First-principles data

At the r2SCAN+U level, FeAl2CrO6 in No. 7 shows a unit cell volume of 184.2 Å³ and a number of atoms in the cell of 20.
At the r²SCAN level, Ta7Ni6 in No. 166 shows a cell volume (hexagonal axes, 39 atoms) of 555.7 Å³.